Calculated properties

With r²SCAN, we obtain for HfCo8 in #139 a magnetic moment of 1.39 Bohr magnetons per atom. Calculations on LiBeSb in #216 with r²SCAN yield a magnetic moment of 0.00 Bohr magnetons per atom. Calculations on CsBaInI4 in #19 with r²SCAN yield a magnetic moment of 0.00 Bohr magnetons per atom. Calculations on ThMnAsN in #129 with r2SCAN+rVV10 yield a magnetic moment of 0.00 Bohr magnetons per atom. With r²SCAN, we obtain for Li2ZnTiO4 in #82 a magnetic moment of 0.00 Bohr magnetons per atom. Calculations on BaLuFe4O7 in #1 with r2SCAN+U (remark: the magnetic order is undecided) yield a magnetic moment of 0.08 Bohr magnetons per atom. With PBE, we obtain for CsCrBr3 in #15 a magnetic moment of 0.00 Bohr magnetons per atom. Calculations on LiAgPo in #216 with r2SCAN+rVV10 yield a magnetic moment of 0.00 Bohr magnetons per atom. With r2SCAN+rVV10, we obtain for CsLuI3 in #194 a magnetic moment of 0.00 Bohr magnetons per atom. With LDA, we obtain for Pt5Sn2Bi4 in #166 a magnetic moment of 0.00 Bohr magnetons per atom. With PBE, we obtain for SrAuSb in #187 a magnetic moment of 0.00 Bohr magnetons per atom. Calculations on U2B2C in #139 with r²SCAN yield a magnetic moment of 0.00 Bohr magnetons per atom. With r²SCAN, we obtain for ScNiAs2 in P-3m1 a magnetic moment of 0.00 Bohr magnetons per atom. With PBEsol, we obtain for K2NbO3F in #107 a magnetic moment of 0.00 Bohr magnetons per atom. With r2SCAN+rVV10, we obtain for LuAsTe in #129 a magnetic moment of 0.00 Bohr magnetons per atom. With r2SCAN+rVV10, we obtain for MnI2 in #137 a magnetic moment of 0.00 Bohr magnetons per atom. With HSE06, we obtain for Y2O2Te in P-3m1 a magnetic moment of 0.00 Bohr magnetons per atom. With r²SCAN, we obtain for Mg2Pt3Ge in R-3m a magnetic moment of 0.00 Bohr magnetons per atom. With r²SCAN, we obtain for Ca4Mg2N3 in P-3m1 a magnetic moment of 0.00 Bohr magnetons per atom. With r2SCAN+rVV10, we obtain for δ-AuSn in P63/mmc a magnetic moment of 0.00 Bohr magnetons per atom. With r²SCAN, we obtain for SrCaAu2Bi in #38 a magnetic moment of 0.00 Bohr magnetons per atom. Calculations on MgIn3 in #166 with PBE yield a magnetic moment of 0.00 Bohr magnetons per atom. With r2SCAN+rVV10, we obtain for Cs2Hg3Se4 in #21 a magnetic moment of 0.00 Bohr magnetons per atom. Calculations on YCuZnP2 in P2/m with r²SCAN yield a magnetic moment of 0.00 Bohr magnetons per atom. With r²SCAN, we obtain for Zr7Ga in #15 a magnetic moment of 0.00 Bohr magnetons per atom. Calculations on half-Heusler MgPdSb in F-43m with r2SCAN+rVV10 yield a magnetic moment of 0.00 Bohr magnetons per atom. With r2SCAN+U, we obtain for K2CuCrF6 in #225 a magnetic moment of 0.00 Bohr magnetons per atom. Calculations on Zn2MnGa2N5 in #1 with r2SCAN+rVV10 yield a magnetic moment of 0.00 Bohr magnetons per atom. With r²SCAN, we obtain for Lu2Rh3Ge in R-3m a magnetic moment of 0.00 Bohr magnetons per atom. Calculations on TlBa2NbO6 in Fm-3m with r²SCAN yield a magnetic moment of 0.00 Bohr magnetons per atom. With HSE06+D3, we obtain for K2PdBr4 in #123 a magnetic moment of 0.00 Bohr magnetons per atom. With PBE, we obtain for SiS2 in #43 a magnetic moment of 0.00 Bohr magnetons per atom.